At the r²SCAN level, tetragonal LiMnO2 (I41/amd) shows an avg. spin mag. moment per Mn (own + induced) of 3.93 μ_B.